Calculated properties

## ferroelectric LiTaO3 (space group R3c), Mg on Li's site, in the growth that favours it most
r2SCAN with HSE06 band edges results
remark: further charges may be stable
defect formation enthalpy with the Fermi energy at midgap: -1.64 eV

## zinc-blende cadmium telluride, substitutional Fe on the Cd site, in the growth regime where the defect forms most readily
r2SCAN+rVV10 with HSE06 band edges results
defect formation enthalpy with the Fermi energy at midgap: 0.49 eV

## stannite CZTS, Sn vacancy, in the growth regime where the defect forms most readily
r2SCAN with HSE06 band edges results
defect formation enthalpy with the Fermi energy at midgap: 3.24 eV

## ordered GeTe₀.₂₅Se₀.₇₅ (space group R3m), substitutional Ga on the Ge site, 9b position, fractional coordinates 0.16, 0.84, 0.33, optimal growth conditions for forming the defect
r2SCAN+rVV10 with HSE06 band edges results
remark: further charges may be stable
defect formation enthalpy with the Fermi energy at midgap: 0.67 eV